Computed values

Task: estimate the r2SCAN, Reuss's bound at 300 K result for Ni1 P1 in Fm-3m.
Answer: B_R (300 K, r2SCAN) 58.2 GPa

Task: estimate the r2SCAN, Reuss's bound at 300 K result for B2 O4 Zn1 in I-4.
Answer: B_R (300 K, r2SCAN) 193.7 GPa